DFT results

1. SrGa2Sn3 (space group Pnma): r²SCAN conventional cell volume (24 atoms) 674.2 Å³, volume per atom 28.09 Å³
2. Nb3 Zn1 (space group Pmm2, no. 25): GGA-PBEsol volume of the conventional unit cell (Z = 1) 67.37 Å³
3. O6 Sb2 Sr1 (space group P63/mcm, no. 193): r²SCAN volume of the conventional unit cell 263.0 Å³, number of formula units Z 2
4. B2 Bi4 O9 (space group P21/c, no. 14): r²SCAN+rVV10 unit-cell volume (Z = 4) 804.0 Å³
5. Ge1 Ni2 Pt2 Si3 (space group Pm, no. 6): MACE-MPA-0 (machine-learned potential) volume of the conventional unit cell (8 atoms) 112.6 Å³, volume per atom 14.07 Å³
6. YBC3 (space group Pbam): GGA-PBE volume of the unit cell (Z = 4) 201.8 Å³, volume per atom 10.09 Å³
7. B9 Cu1 I1 N9 (space group P-6, no. 174): r²SCAN+rVV10 unit cell volume (20 atoms) 223.0 Å³
8. Rb1 Sc5 Se4 Te4 (space group Cm, no. 8): r²SCAN volume of the conventional unit cell (Z = 2) 815.8 Å³
9. Li1 Na1 S1 (space group F-43m, no. 216): r²SCANh conventional cell volume 234.4 Å³, number of formula units Z 4, volume per atom 19.53 Å³
10. Co1 Mn1 Pd1 V1 (space group Pmmm, no. 47): GGA-PBEsol (remark: doubtful) conventional cell volume (4 atoms) 48.47 Å³
11. As2 Ba1 Pt2 (space group I4/mmm, no. 139): DFT-LDA unit-cell volume 205.5 Å³, number of atoms in the cell 10
12. C6 Nb1 Ta3 V2 (space group P4mm, no. 99): optB88-vdW volume of the conventional unit cell 127.8 Å³, number of formula units Z 1
13. Ge1 Si3 (space group P-4m2, no. 115): r²SCAN+rVV10 unit-cell volume 82.40 Å³, number of formula units Z 1, volume per atom 20.60 Å³
14. beta-Ge3N4 (space group P63/m): r²SCAN volume of the unit cell (14 atoms) 172.6 Å³
15. Fe12 Ga1 Si3 (space group R-3m, no. 166): r²SCAN volume of the unit cell (hexagonal axes, Z = 3) 546.2 Å³, volume per atom 11.38 Å³
16. Ag3 As1 S4 (space group Pmn21, no. 31): GGA-PBEsol unit cell volume (16 atoms) 347.9 Å³
17. Sc3Y2N5 (space group Immm): r²SCAN unit cell volume 254.2 Å³, number of atoms in the cell 20
18. Cu1 Ni2 Te6 (space group C2/m, no. 12): rVV10 cell volume V 437.1 Å³, number of formula units Z 2
19. S3 Se1 Sn1 W1 (space group P3m1, no. 156): rev-vdW-DF2 volume of the unit cell 126.3 Å³, number of atoms in the cell 6
20. Be4 Cu1 F1 O4 (space group P3m1, no. 156): r²SCAN+U unit cell volume (10 atoms) 77.80 Å³
21. Al1 In1 N4 Sc2 (space group R-3m, no. 166): optB86b-vdW unit cell volume (hexagonal axes) 263.5 Å³, number of formula units Z 3
22. Ga1 In3 Se4 (space group I-42m, no. 121): PET-MAD-S 1.6 (machine-learned potential) unit cell volume 436.6 Å³, number of formula units Z 2
23. Bi1 Pb1 Sb1 Sn1 (space group R3m, no. 160): GGA-PBE unit cell volume (hexagonal axes, Z = 3) 416.7 Å³
24. CaAl2HfO6 (space group I-42m): SevenNet-l3i5 (machine-learned potential) cell volume 198.2 Å³, number of formula units Z 2
25. Ba2 O6 Sn1 Ti1 (space group Fm-3m, no. 225): GGA-PBEsol unit-cell volume 532.1 Å³, number of formula units Z 4
26. Cu2InAlS4 (space group I-4): r²SCAN+rVV10 cell volume 312.3 Å³, number of formula units Z 2
27. Ba1 K1 Sb1 (space group P63/mmc, no. 194): GGA-PBEsol unit cell volume (Z = 2) 224.6 Å³
28. Au1 Ga1 La1 Sr1 (space group F-43m, no. 216): GGA-PBEsol cell volume (16 atoms) 421.5 Å³
29. Cd2 Hg1 Mg1 Te6 Zn2 (space group Cm, no. 8): r²SCAN unit cell volume (24 atoms) 785.7 Å³
30. AgCu2AsS4 (space group I-42m): r²SCAN unit cell volume 311.0 Å³, number of atoms in the cell 16, volume per atom 19.44 Å³
31. Cu2 Ga1 In1 S4 (space group I-42m, no. 121): r²SCAN volume of the unit cell (16 atoms) 317.3 Å³, volume per atom 19.83 Å³
32. In5AlP6 (space group Cm): SevenNet-0 (machine-learned potential) volume of the conventional unit cell 609.5 Å³, number of atoms in the cell 24